First-principles data

| crystal | symmetry | system | theory | remark | result |
|---|---|---|---|---|---|
| trigonal ordered Cd₀.₅Hg₀.₅Se₀.₅S₀.₅ | No. 156 | superlattice with 3/3 periodicity | PBEsol | - | average volume per atom 21.3 Å3/atom |
| tetragonal Mg₂PtGa₈ | No. 123 | - | r2SCAN | - | width of the hyperbolic region 0.00 eV; mean imaginary part of the interband dielectric function from 800 to 2500 nm 77 |
| triclinic C₁₀H₂₂MnN₄O₁₆P₄ | No. 2 | at 5 GPa | rVV10 | - | magnetic moment 0.09 μ_B/atom |
| InO(NO3) | I-4 | carriers: electrons | HSE06 | - | smallest HSE06 direct gap between the first and second conduction bands near the band edge 0.73 eV; HSE06 minimum same-k energy spacing from the lowest conduction band to the next near the conduction band minimum (up to 5 eV) 0.73 eV; limited density-of-states mass md for electrons with the HSE06 hybrid functional 0.74 m0 |
| Sr2CuGe2 | C2/m | - | r2SCAN | - | resistivity–mean free path product along the worst axis 57.5 ×10⁻¹⁶ Ω m² |
| cubic Tl₃NbS₄ | No. 217 | - | r²SCAN+rVV10 | - | shear modulus of elasticity 7 GPa; modulus of elasticity 19 GPa |
| rhombohedral Ca₄Pd₃ | No. 166 | - | r2SCAN | - | average volume per atom 24.7 Å3/atom |
| vertical PtS₂/SnS₂ heterostructure of monolayers | - | - | r²SCAN+rVV10 with HSE06 band edges | - | conduction band discontinuity ΔEc (positive if higher in PtS₂) 0.667 eV |
| cubic Ba₂GaNbO₆ | No. 225 | silicon substitutional on gallium (Si(Ga)), at the chemical potential limit most favorable to the defect | r²SCAN with HSE06 band edges | further charges may be stable | formation energy (EF = Eg/2) 1.17 eV |
| zinc-blende Si₀.₅Ge₀.₅ | No. 216 | boron substitutional on germanium adjacent to a boron substitutional on silicon (B(Ge)–B(Si)), ordered alloy | HSE06 | B_Si(-1) can rearrange into a lower defect | complex binding energy (energy released on pairing) for p-type limit, EF = Ev -0.92 eV; complex binding energy (energy released on pairing) for EF = Ev + Eg/2 -0.92 eV; complex binding energy (energy released on pairing) for n-type limit, EF = Ec -0.92 eV; complex binding energy (energy released on pairing) for neutral defects -0.92 eV |
| AgPtInO4 | Imma | - | r2SCAN | - | average net Bader charge per Ag atom 0.69 e; average net Bader charge per Pt atom 1.56 e; average net Bader charge per In atom 1.92 e; average net Bader charge per O atom -1.04 e |
| Cu12Ga3Ge | P4/mmm | - | r2SCAN | - | calculated band gap Eg 0.00 eV |
| orthorhombic BaYCuSe₃ | No. 63 | samarium substitutional on yttrium (Sm(Y)), at the chemical potential limit most favorable to the defect | r²SCAN+rVV10 with HSE06 band edges | - | defect formation energy at the valence band maximum (q = 0) 0.09 eV |
| monoclinic Cu₂HgSiTe₃Se | No. 8 | free holes | r²SCAN with spin–orbit coupling | The undoped crystal's own electrons and holes change the coefficient by 10 μV/K or more up to 10¹⁸ per cm³ at 300 K, up to 10¹⁹ at 600 K and up to 10²⁰ at 900 K, and the second set's often at heavier doping and lower temperature too. Those values, of which some even have their sign reversed, hang on the gap, and on giving electrons and holes the same relaxation time. r2SCAN usually makes a gap too narrow. HSE06 gives these bands a gap of 0.59 eV | largest ratio of power factor to scattering time at room temperature with a thermopower of at least 100 μV/K in magnitude 4.2 ×10¹⁰ W/(m K² s); largest ratio of power factor to scattering time at 600 K with a thermopower of at least 100 μV/K in magnitude 21 ×10¹⁰ W/(m K² s) |
| Sr2LiSi | Amm2 | - | MACE-MPA-0 (machine-learned potential) | doubtful: it relaxed to a cell whose proportions differ from the given one's by over 8% | softest optical mode frequency at q = 0 (negative if unstable) 80.49 cm-1 |
| RbDyO2 | R-3m | Dy vacancy | r²SCAN with HSE06 band edges | 4f levels left out | charge-state transition level (−2/−3) referenced to the VBM 2.02 eV; charge-state transition level (−2/−3) under the CBM 3.06 eV |
| PbZnTi2O6 | C2/c | - | r²SCAN shifted to the HSE06 gap | - | long-wavelength index of refraction 2.08; electronic part of the relative permittivity (εel) 4.31; real part of the complex refractive index at 589 nm 2.14; long-wavelength birefringence 0.109; 589 nm birefringence 0.122; Abbe value 22 |
| orthorhombic Rb₂CuFeSe₄ | No. 70 | - | r²SCAN with spin–orbit coupling | - | mL(Cu) with spins along the a direction 0.001 μ_B; mL(Fe) with spins along the a direction 0.084 μ_B; Cu orbital moment for magnetization along the b axis 0.005 μ_B |
| tetragonal Er₂CuO₄ | No. 139 | - | SevenNet-l3i5 (machine-learned potential) | - | incompressibility 158 GPa |
| WAl5 | C2/c | Ta substituting for W, 1 in 6 | AM05 | doubtful: it includes the strain energy of another functional's geometry | substitution energy -0.40 eV |
| tetragonal LaPd₆Au | No. 123 | - | r2SCAN | - | elastic stiffness C11 224 GPa; elastic stiffness C12 82.0 GPa; elastic stiffness C13 120 GPa; elastic stiffness C33 169 GPa; elastic stiffness C44 48.9 GPa; elastic stiffness C66 13.5 GPa |
| beta-Ga2O3 | C2/m | C on O's site next to Zr on Ga's site | HSE06 | C_O–Zr_Ga(+5) has rearranged away from the named sites; C_O–Zr_Ga(+5) may not be converged; C_O(+5) may not be converged | complex binding energy (energy released on pairing) for Fermi level at the host's own trapped hole's level -1.99 eV |
| Na2PbUS4 | P2/m | - | r2SCAN | - | Pb 6s orbital occupancy per atom 1.9; DOS-weighted average of E − E_VBM over occupied Pb 6s states -7.11 eV; Pb 6p orbital occupancy per atom 1.5; U 6d orbital occupancy per atom 2.3; U 5f orbital occupancy per atom 2.9; DOS-weighted average of E − E_VBM over occupied U 5f states -0.93 eV |
| Mo(110) on ZrO2-ended BaZrO3(001) (cubic perovskite structure) | - | - | r²SCAN+rVV10 | this method failed a lab check: a work of adhesion's change between two substrates | interfacial cleavage energy 1.63 J/m²; Wad (capped at 2γ_metal) 1.63 J/m²; contact angle θ 121 degrees |